Simulation summary

Task: estimate the r²SCAN + SOC result for Co5Fe2Hf2 in #69.
Answer: orbital moment μL of Hf for spins parallel to the c axis -0.024 Bohr magnetons, orbital moment μL of Fe for spins parallel to the c axis 0.058 Bohr magnetons and Fe orbital moment for magnetization along the a axis 0.062 Bohr magnetons

Q: What does r²SCAN + SOC give for Ti2VIr in P4/mmm?
A: The orbital moment μL of Ti for spins parallel to the c axis is -0.007 Bohr magnetons, the orbital moment μL of V for spins parallel to the c axis is -0.003 Bohr magnetons, the Ti orbital moment for magnetization along the a axis is -0.002 Bohr magnetons, the V orbital moment for magnetization along the a axis is -0.010 Bohr magnetons and the Ir orbital moment for magnetization along the a axis is -0.002 Bohr magnetons.

Q: What does r²SCAN + SOC give for NiFeP in #119?
A: The orbital moment μL of Ni for spins parallel to the c axis is 0.002 Bohr magnetons and the Ni orbital moment for magnetization along the a axis is 0.004 Bohr magnetons.

Q: What does r²SCAN + SOC give for AlIrCoY2 in #44?
A: The orbital moment μL of Co for spins parallel to the c axis is 0.066 Bohr magnetons and the Co orbital moment for magnetization along the b axis is 0.094 Bohr magnetons.

Q: What does r²SCAN + SOC give for TiCrIrGa in F-43m?
A: The orbital magnetic moment of iridium with spins along [110] is 0.012 Bohr magnetons.

Task: estimate the r²SCAN + SOC result for IrRhCrMo in #47.
Answer: orbital moment μL of Rh for spins parallel to the c axis 0.018 Bohr magnetons

Task: estimate the r²SCAN + SOC result for InFeTa6 in #200.
Answer: Fe orbital moment for magnetization along the a axis 0.070 Bohr magnetons

Q: What does r²SCAN + SOC give for FeRh2Ir in I-4m2?
A: The Ir orbital moment for magnetization along the b axis is -0.016 Bohr magnetons.

Q: What does r²SCAN + SOC give for Nb4FeGa in P4/mcc?
A: The orbital moment μL of Nb for spins parallel to the c axis is -0.003 Bohr magnetons, the orbital moment μL of Fe for spins parallel to the c axis is 0.056 Bohr magnetons and the Nb orbital moment for magnetization along the a axis is 0.002 Bohr magnetons.

Q: What does r²SCAN + SOC give for Rh3RuV2 in #10?
A: The V orbital moment for magnetization along the b axis is -0.001 Bohr magnetons.

Task: estimate the r²SCAN + SOC result for MoNi14Ga in P4/mmm.
Answer: orbital moment μL of Mo for spins parallel to the c axis -0.002 Bohr magnetons and Mo orbital moment for magnetization along the a axis -0.005 Bohr magnetons

Q: What does r²SCAN + SOC give for vanadium diselenide in #160?
A: The orbital moment μL of V for spins parallel to the c axis is -0.009 Bohr magnetons and the V orbital moment for magnetization along the a axis is 0.004 Bohr magnetons.

Task: estimate the r²SCAN + SOC result for RhFeTa2 in #123.
Answer: orbital moment μL of Fe for spins parallel to the c axis 0.064 Bohr magnetons and Fe orbital moment for magnetization along the a axis 0.055 Bohr magnetons

Task: estimate the r²SCAN + SOC result for AgCo2Y5 in #140.
Answer: orbital moment μL of Co for spins parallel to the c axis 0.062 Bohr magnetons and Co orbital moment for magnetization along the a axis 0.051 Bohr magnetons

Task: estimate the r²SCAN + SOC result for CrVS3 in P21/m.
Answer: V orbital moment for magnetization along the b axis -0.019 Bohr magnetons

Q: What does r²SCAN + SOC give for Co2MnTi in #123?
A: The orbital moment μL of Ti for spins parallel to the c axis is -0.014 Bohr magnetons, the orbital moment μL of Co for spins parallel to the c axis is 0.039 Bohr magnetons and the Co orbital moment for magnetization along the a axis is 0.040 Bohr magnetons.

Task: estimate the r²SCAN + SOC result for RuFe3Nb2 in #194.
Answer: Fe orbital moment for magnetization along the a axis 0.058 Bohr magnetons

Q: What does r²SCAN + SOC give for AlInCo2Fe2Ti2 in #115?
A: The orbital moment μL of Fe for spins parallel to the c axis is 0.047 Bohr magnetons, the orbital moment μL of Co for spins parallel to the c axis is 0.044 Bohr magnetons and the Co orbital moment for magnetization along the a axis is 0.044 Bohr magnetons.

Q: What does r²SCAN + SOC give for Ir6CrW in #187?
A: The orbital moment μL of Cr for spins parallel to the c axis is 0.092 Bohr magnetons and the Cr orbital moment for magnetization along the a axis is 0.115 Bohr magnetons.

Task: estimate the r²SCAN + SOC result for TiKS2 in #166.
Answer: orbital moment μL of Ti for spins parallel to the c axis -0.013 Bohr magnetons

Q: What does r²SCAN + SOC give for Nb2VFe3 in R-3m?
A: The orbital moment μL of Nb for spins parallel to the c axis is -0.002 Bohr magnetons, the Nb orbital moment for magnetization along the a axis is -0.007 Bohr magnetons and the Fe orbital moment for magnetization along the a axis is 0.037 Bohr magnetons.

Q: What does r²SCAN + SOC give for IrMn2Ti3 in #123?
A: The Ir orbital moment for magnetization along the a axis is 0.014 Bohr magnetons.

Task: estimate the r²SCAN + SOC result for AlMoV2 in #123.
Answer: orbital moment μL of V for spins parallel to the c axis -0.025 Bohr magnetons and V orbital moment for magnetization along the a axis -0.019 Bohr magnetons

Q: What does r²SCAN + SOC give for HfVFe in Imma?
A: The Hf orbital moment for magnetization along the a axis is -0.002 Bohr magnetons.

Q: What does r²SCAN + SOC give for ZrFe2B2 in I4/mmm?
A: The orbital moment μL of Zr for spins parallel to the c axis is 0.001 Bohr magnetons.

Q: What does r²SCAN + SOC give for CoHfSc in #12?
A: The orbital moment of Co with magnetisation in the [0.16 0 1] direction is 0.040 Bohr magnetons, the Sc orbital moment for magnetization along the b axis is -0.003 Bohr magnetons and the Hf orbital moment for magnetization along the b axis is -0.007 Bohr magnetons.

Task: estimate the r²SCAN + SOC result for Pt4Pd3V in #139.
Answer: orbital magnetic moment of vanadium with spins along [110] 0.066 Bohr magnetons and orbital magnetic moment of vanadium with spins along [1 −1 0] 0.070 Bohr magnetons

Q: What does r²SCAN + SOC give for CrAlNaF6 in #74?
A: The orbital moment μL of Cr for spins parallel to the c axis is -0.027 Bohr magnetons and the Cr orbital moment for magnetization along the a axis is -0.024 Bohr magnetons.

Task: estimate the r²SCAN + SOC result for Co2FeCr in #123.
Answer: orbital moment μL of Cr for spins parallel to the c axis -0.007 Bohr magnetons, orbital moment μL of Co for spins parallel to the c axis 0.066 Bohr magnetons, Cr orbital moment for magnetization along the a axis -0.004 Bohr magnetons and Co orbital moment for magnetization along the a axis 0.058 Bohr magnetons

Task: estimate the r²SCAN + SOC result for MnLa2N3 in #71.
Answer: orbital moment of Mn with magnetisation in the [1 −0.02 0] direction -0.010 Bohr magnetons

Q: What does r²SCAN + SOC give for ZnCo2Y5 in #140?
A: The orbital moment μL of Co for spins parallel to the c axis is 0.056 Bohr magnetons and the Co orbital moment for magnetization along the a axis is 0.057 Bohr magnetons.

Task: estimate the r²SCAN + SOC result for AlNiFeHf in #216.
Answer: orbital moment μL of Ni for spins parallel to the c axis 0.030 Bohr magnetons, Fe orbital moment for magnetization along the a axis 0.023 Bohr magnetons and Ni orbital moment for magnetization along the a axis 0.010 Bohr magnetons